Simulation summary

formula, space group, system, functional, result, experimental value
Mg2Ga2(CN2)5, P-1, -, r2SCANh, ε(0) 10.9, -
LaYPd2, Amm2, -, r2SCAN, unscreened free-carrier plasma energy ħω_p 4.20 eV; minimum unscreened plasma energy over polarizations 3.40 eV; lowest plasmon energy ħω_pl 11.06 eV; solar absorptance α_s (opaque) 45 %; daylight transmittance of a 10 nm film 32 %; hyperbolic spectral bandwidth Δ(ħω) 0.00 eV, -
cubic perovskite TlMnCl3, -, -, HSE06, site-resolved spin magnetic moment of Mn 4.47 μB, "TlMnCl3 (phase not stated): ordered moment = 4.7 μB (for Mn, 77 K)"
UB4, P4/mbm, -, PBE+D3, site-resolved spin magnetic moment of U 0.69 μB, -
CaAu3, Pmmn, -, r2SCAN, Fermi-level density of states g(E_F) in the presence of SOC 0.34 per eV per atom, -
YZn3Si, I4mm, -, r2SCAN, CIELAB lightness 78; a* coordinate in CIELAB color space 3; b* value 0.00; chroma (C*_ab) 3, -
SrTiO3, R-3c, "(11-20) surface, ending in 2 O over O", r2SCAN, specific surface energy 1.25 J m⁻², -
ZnMnGa4Se8, C2, -, r2SCAN+rVV10, absolute value of the nuclear quadrupole coupling constant of manganese 4.27 MHz; highest Mn NQR frequency 1.22 MHz, -